ZnAlPSe (R3m) by PBEsol -> lowest zone-center optical phonon frequency (negative if imaginary) 76.19 cm-1
InPS2Se2 (C2) by r²SCAN+D3(BJ) -> lowest zone-center optical phonon frequency (negative if imaginary) 54.74 cm-1, orientationally averaged electronic relative permittivity ε_r,∞ 5.921, static refractive index n(0) averaged over directions 2.433